First-principles data

1. Nb$_{2}$TiSr$_{3}$O$_{9}$ [P$\bar{3}$m1, No. 164]: r2SCAN+U interband imaginary permittivity ε″ at 0.5 eV 1.4, interband imaginary permittivity ε″ at 0.75 eV 0.65, interband imaginary permittivity ε″ at 1 eV 0.31, interband imaginary permittivity ε″ at 1.25 eV 0.14, interband imaginary permittivity ε″ at 1.5 eV 0.08, interband imaginary permittivity ε″ at 2 eV 0.04
2. Ba2Ir2In3Sn [Cm]: DFT (r2SCAN) interband imaginary permittivity ε″ at 3 eV 11, interband imaginary permittivity ε″ at 5 eV 5.9
3. Sr2Ta5O9 [P4/mmm]: DFT (r2SCAN) interband imaginary permittivity ε″ at 0.5 eV 0.92, interband imaginary permittivity ε″ at 0.75 eV 2.8, interband imaginary permittivity ε″ at 1 eV 10, interband imaginary permittivity ε″ at 1.25 eV 11, interband imaginary permittivity ε″ at 1.5 eV 8.6, interband imaginary permittivity ε″ at 2 eV 6.3
4. MoCrNiIr [Pmmm]: DFT (r2SCAN) interband imaginary permittivity ε″ at 0.5 eV 50, interband imaginary permittivity ε″ at 0.75 eV 49, interband imaginary permittivity ε″ at 1 eV 43, interband imaginary permittivity ε″ at 1.25 eV 47, interband imaginary permittivity ε″ at 1.5 eV 54, interband imaginary permittivity ε″ at 2 eV 45
5. MnCrVSi [F$\bar{4}$3m, No. 216]: DFT (r2SCAN) interband imaginary permittivity ε″ at 0.5 eV 10, interband imaginary permittivity ε″ at 0.75 eV 16, interband imaginary permittivity ε″ at 1 eV 12, interband imaginary permittivity ε″ at 1.25 eV 12, interband imaginary permittivity ε″ at 1.5 eV 17, interband imaginary permittivity ε″ at 2 eV 23
6. VB [I4$_{1}$/amd, No. 141]: DFT (r2SCAN) interband imaginary permittivity ε″ at 0.5 eV 61, interband imaginary permittivity ε″ at 0.75 eV 50, interband imaginary permittivity ε″ at 1 eV 38, interband imaginary permittivity ε″ at 1.25 eV 29, interband imaginary permittivity ε″ at 1.5 eV 26, interband imaginary permittivity ε″ at 2 eV 23
7. ZnBaSi [P$\bar{6}$m2, No. 187]: DFT (r2SCAN) interband imaginary permittivity ε″ at 3 eV 15, interband imaginary permittivity ε″ at 5 eV 7.5
8. Ga$_{3}$Pt$_{2}$Sr$_{4}$ [C2/m, No. 12]: DFT (r2SCAN) interband imaginary permittivity ε″ at 0.5 eV 61, interband imaginary permittivity ε″ at 0.75 eV 49, interband imaginary permittivity ε″ at 1 eV 35, interband imaginary permittivity ε″ at 1.25 eV 22, interband imaginary permittivity ε″ at 1.5 eV 19, interband imaginary permittivity ε″ at 2 eV 12
9. AlGa$_{4}$Zn$_{7}$ [P$\bar{3}$m1, No. 164]: DFT (r2SCAN) interband imaginary permittivity ε″ at 3 eV 9.6, interband imaginary permittivity ε″ at 5 eV 1.4
10. Au$_{2}$Cu$_{9}$Pd [P4/mmm, No. 123]: DFT (r2SCAN) interband imaginary permittivity ε″ at 3 eV 8.1, interband imaginary permittivity ε″ at 5 eV 5.3
11. AuAg$_{2}$Cu [P4/nmm, No. 129]: DFT (r2SCAN) interband imaginary permittivity ε″ at 3 eV 5.1, interband imaginary permittivity ε″ at 5 eV 4.4
12. InMgTm [P$\bar{6}$2m, No. 189]: DFT (r2SCAN) interband imaginary permittivity ε″ at 0.5 eV 23, interband imaginary permittivity ε″ at 0.75 eV 28, interband imaginary permittivity ε″ at 1 eV 40, interband imaginary permittivity ε″ at 1.25 eV 39, interband imaginary permittivity ε″ at 1.5 eV 43, interband imaginary permittivity ε″ at 2 eV 27